## C₂₃H₄₅N₃O₃ in P1
r2SCAN+rVV10 results
energy above the convex hull: 63 meV per atom
energy of cohesion: 4.39 eV per atom
density: 1.21 g/cc

## ScNbC in Pmmn
r2SCAN meta-GGA results
principal EFG component Vzz at the Sc site: 2.72 ×10²¹ V/m²
EFG asymmetry (Sc): 0.37
Sc NQCC (absolute value): 14.5 MHz
frequency of the uppermost Sc NQR line: 3.06 MHz
principal EFG component Vzz at the Nb site: -11.4 ×10²¹ V/m²
EFG asymmetry (Nb): 0.16

## K2CoSe2 in Ibam
r2SCAN+rVV10 results
phonon cutoff frequency: 245 1/cm
maximum ωLO(Γ): 244 1/cm
average phonon frequency ⟨ω⟩: 127 1/cm
Debye characteristic temperature from the first moment of the phonon spectrum: 244 K
max. phononic bandgap width: 16 1/cm
zero-point vibrational energy: 23.7 meV per atom

## Pnma PdSi(011) on I-42m Ag2ZnSnS4(103)
r2SCAN+rVV10 results
shortest interatomic distance across the interface: 2.14 Å
interface dipole potential step ΔV: -0.11 eV

## t-HfO₂, biaxial ε∥ = -3.6%, (001) plane
r2SCAN meta-GGA results
remark: doubtful: two programs disagree under PBEsol
Tr(κL)/3 at 300 K: 8.363 W m⁻¹ K⁻¹
phonon thermal conductivity perpendicular to the c-axis at 300 K: 9.649 W m⁻¹ K⁻¹
lattice thermal conductivity (κxx + κyy + κzz)/3 at 300 K with one isotope per element: 8.378 W m⁻¹ K⁻¹
measured: unstrained HfO2 (phase not stated): thermal conductivity = 1.67 W/(m K) (311 K), thermal conductivity = 1.14 W/(m K) (298 to 698 K)

## SnWO4 in P213
r2SCAN meta-GGA results
remark: signs depend on the cell's orientation
lattice contribution to the linear electro-optic coefficient r41: -0.23 pm/V

## amorphous Ti₀.₉Ca₀.₁O₁.₉–gallium nitride interface
r2SCAN with hybrid band edges results
remark: a learned potential made the glass
valence band step from Ti₀.₉Ca₀.₁O₁.₉ to GaN: 0.806 eV

## C9H11MnN9O2 in C2/c
r2SCAN+rVV10 results
elastic stiffness constant C11: 36.1 GPa
elastic stiffness constant C12: 10.9 GPa
elastic stiffness constant C13: 4.7 GPa
elastic stiffness constant C22: 45.5 GPa
elastic stiffness constant C23: 6.4 GPa
elastic stiffness constant C33: 33.9 GPa

## Y₃Zr₂TaN₆ in C2/m
r2SCAN meta-GGA results
computed band-gap energy: 0.00 eV

## tantalum digermanide/germanium(001) metal-semiconductor junction
r2SCAN meta-GGA results
interface energy E_int: 1.09 J/m²

## KErO2 in R-3m, N on O's site, in the growth that favours it most
r2SCAN with HSE06 band edges results
formation energy (EF = Eg/2): 1.75 eV

## (102)-oriented Ga₂GeTe surface in I4̄2d
r2SCAN+rVV10 results
specific surface energy: 0.76 J/m²

## YMnGe in Pnma
r2SCAN meta-GGA results
Ge 4p orbital occupancy per atom: 3.5
band center ε_4p − EF of occupied Ge states: -2.75 eV

## Ni₂SnTe in P6̄m2
r2SCAN meta-GGA results
plasma energy: 4.72 eV
√⟨v_F²⟩: 5.94 ×10⁵ m/s
electrical resistivity times electron MFP: 14.4 ×10⁻¹⁶ Ω m²
minimum plasma energy ħω_p: 4.01 eV
maximum Drude plasma frequency: 5.04 eV
product of bulk resistivity and mean free path (ρ0λ) along the optimal axis: 12.8 ×10⁻¹⁶ Ω m²

## SrTh2N3F in R-3m, (0001) surface
r2SCAN+rVV10 results
surface ionisation energy I at the semilocal level: 3.26 eV
surface electron affinity (semilocal DFT): 1.63 eV

## Zr₄Au₃In in P4/mmm
r2SCAN meta-GGA results
incompressibility: 116 GPa

## rock-salt YN in Fm-3m
r2SCAN meta-GGA results
hole Fröhlich coupling constant: 0.91
dimensionless Fröhlich coupling strength for conduction electrons: 0.64

## C₁₈H₁₈Br₂O₁₀ in P1̄
r2SCAN+rVV10 shifted to the HSE06 gap results
refractive index n at 41° from [100] (λ = 589 nm): 1.51
refractive index for 589 nm light polarised at an angle of 56° to the b-axis: 1.86
refractive index for 589 nm light polarised at an angle of 38° to the b-axis: 2.07

## LiTiRhSn in F4̄3m, in the LiZrRhSn lattice
r2SCAN meta-GGA results
incompressibility: 91 GPa

## NiRuGa₂ in Fm3̄m, recoil-free γ-ray resonance absorption by ruthenium-99
r2SCAN meta-GGA results
δIS (Ru, rel. to Ru metal): -0.53 mm/s
Mössbauer quadrupole coupling of ruthenium: 0.00 mm/s

## Cd₂Sc₂O₅ in R3m
SCAN+rVV10 results
electron effective mass m*: 0.34 m_e

## Sc₂InN₃ in Immm
PET-OMAD-S (machine-learned potential) results
atomic volume: 11.6 A^3/atom

## Li₂CaNpSe₄ in P2/m
r2SCAN meta-GGA results
mh* along b: 0.70 m_e
mh* along [101]: 4.7 m_e

## ZrTi2O6 in Cm, holes
HSE06+SOC results
S (300 K, doping 1e+18 cm⁻³): 742 μV/K
S (300 K, doping 1e+19 cm⁻³): 545 μV/K
S (300 K, doping 1e+20 cm⁻³): 355 μV/K
S (300 K, doping 1e+21 cm⁻³): 188 μV/K